cubic barium fluoride, Mn(Ba) defect / r2SCAN with HSE06 band edges / transition level above valence band (0/-1) 7.61 eV / transition level below conduction band (0/-1) 1.16 eV / transition level above valence band (-1/-2) 7.92 eV / transition level below conduction band (-1/-2) 0.84 eV / transition level above valence band (-2/-3) 8.72 eV / transition level below conduction band (-2/-3) 0.04 eV
VTiTaO6 in P4_2nm, No. 102 / HSE06 (remark: doubtful: it includes the strain energy of another functional's geometry) / formation energy -3.01 eV per atom